First-principles data

Sn$_3$IrF$_3$ (R$\bar{3}$c) by r2SCAN+rVV10 → total magnetic moment 0.00 μB per formula unit
Nb$_2$CoGa$_3$ (P6$_3$/mmc) by r2SCAN → total magnetic moment 0.00 μB per formula unit
Na$_3$Ba$_2$NbP$_4$ (Cmc2$_1$) by HSE06 → total magnetic moment 0.00 μB per formula unit
K2SnTe5 (I4/mcm) by r2SCAN → total magnetic moment 0.00 μB per formula unit
La$_2$PtP$_2$ (Pnma) by r2SCAN → total magnetic moment 0.00 μB per formula unit
Mn$_2$AlAu (P4/mmm) by PBEsol (remark: another spin order may be lower) → total magnetic moment 5.84 μB per formula unit
perovskite KCuF3 (I4/mcm) by r2SCAN0 (remark: in its own antiferromagnetic order) → total magnetic moment 0.00 μB per formula unit
RhGaAl2 (P63/mmc) by r2SCAN → total magnetic moment 0.00 μB per formula unit